First-principles data

[HSE06] orthorhombic RbTe₃TmZn [Cmcm, #63] (remark: 4f levels left out): calculated direct band gap = 2.09 eV, calculated Eg^SOC = 1.86 eV, calculated spin-orbit-corrected direct band-gap energy = 1.86 eV
[r2SCAN+rVV10] cubic Cl₆Fr₂Tc [Fm3̄m, #225]: Tc 4d orbital occupancy per atom = 5.1, centre of gravity of the occupied Tc 4d states with respect to the top of the valence band = -2.68 eV, Cl 3p orbital occupancy per atom = 5.5, centre of gravity of the occupied Cl 3p states with respect to the top of the valence band = -1.91 eV
[r2SCAN] rhombohedral AgCuO₈S₂ [R3̄, #148]: Ag local moment = 0.06 Bohr magnetons, Cu local moment = 1.02 Bohr magnetons
[r2SCAN+rVV10] Y2GeSe4 [Fd-3m]: heat of formation = -1.54 eV per atom
[r2SCAN] tetragonal Ba₂Pd₄Sn₃Y [P4̄m2, #115]: mean Ba Bader volume = 26.9 Å3, mean Y Bader volume = 17.7 Å3, mean Pd Bader volume = 25.6 Å3, mean Sn Bader volume = 25.9 Å3
[r2SCAN] tetragonal Al₂Au₂Y [I4/mmm, #139]: resistivity ρ at 300 K = 15.9 μΩ·cm
[r2SCAN] Y3Cu4Si2 [P-62m]: volume-normalised absorption cross-section of a small spherical particle in water over 400–700 nm = 15 μm²/μm³, volume-normalised absorption cross-section of a small spherical particle in water over 700–1350 nm = 6.6 μm²/μm³
[r2SCAN+rVV10] rhombohedral Sb₂SnTe₄ [R3̄m, #166], substitutional Ti on the Sn site, 1 of 4 replaced: unit-cell parameter a = 4.330 Å, lattice constant c = 41.59 Å, average bond length at the dopant site (6 nearest neighbors) = 2.914 Å, relative variation of the volume per atom = -1.289 %